{"compound": "ZrTi2N3", "space_group": "Immm", "method": "PET-OMAD-S (machine-learned potential)", "volume of the conventional unit cell [Å³]": 122.2, "number of formula units Z": 2, "volume per atom [Å³]": 10.18}
{"compound": "CaCdSnH2", "space_group": "P3m1", "method": "PBEsol", "volume of the conventional unit cell (5 atoms) [Å³]": 86.14, "volume per atom [Å³]": 17.23}
{"compound": "ZrTeFI", "space_group": "P1", "method": "rVV10", "volume of the conventional unit cell (16 atoms) [Å³]": 412.4}
{"compound": "Zr2Te3", "space_group": "P-31c", "method": "r²SCAN", "volume of the conventional unit cell (Z = 4) [Å³]": 578.0, "volume per atom [Å³]": 28.90}